First-principles data

We ran WC on the strontium scandium ruthenium oxide Sr2ScRuO6 in P-1 and found that its net magnetic moment μ is 0.27 μB/atom.